| Compound | Space group | Method | Remark | Result |
|---|---|---|---|---|
| V5Al | Cmmm | HSE06 hybrid DFT | - | unit cell volume (12 atoms) 161.0 Å³ |
| MgBe2AlN3 | R3m | HSE06 hybrid DFT | - | unit cell volume (hexagonal axes) 164.0 Å³; number of formula units Z 3 |
| NiCoPt6 | P4mm | SevenNet-l3i5 (machine-learned potential) | not the ground state | cell volume V 117.2 Å³; number of atoms in the cell 8 |
| copper vanadium selenide | Imm2 | r2SCAN meta-GGA | - | unit cell volume 668.5 Å³; number of atoms in the cell 32 |
| V6AlP | Pm-3 | SevenNet-l3i5 (machine-learned potential) | - | volume of the conventional unit cell 103.6 Å³; number of formula units Z 1 |
| Tl3CeSe3 | P2_1/m | r²SCAN+rVV10 | - | unit cell volume 464.7 Å³; number of atoms in the cell 14; volume per atom 33.19 Å³ |
| C14H14O3S | P-1 | r²SCAN+rVV10 | - | unit cell volume (64 atoms) 583.0 Å³ |
| Ti3CN2 | Immm | DFT (PBE) | - | volume of the conventional unit cell (Z = 2) 117.1 Å³ |